With r²SCAN with HSE06 band edges, we obtain for K on Ba's site in BaSr2O3 (Immm) (remark: further charges may be stable) a unpaired electrons (charge 0) of 1 and a unpaired electrons (charge -1) of 0.00.
Calculations on the (101) surface of rutile VO2 (P42/mnm) (4.8 Å film) with PBEsol+SOC yield a work function of 5.11 eV. In the lab, VO2 (P21/c) shows a work function of 4.81 eV.